Computed values

r²SCAN run on cadmium germanium nitride (space group #122) finished: largest thickness-shear coupling k² = 3.0 %, maximum e31,f of a clamped film = 0.59 C m⁻², highest piezoelectric harvester figure of merit = 3.5 GPa
r²SCAN run on C1 Nb1 Ta1 (space group #156), (011̄1) slab, terminated by Nb over C finished: E_vac − EF = 4.39 eV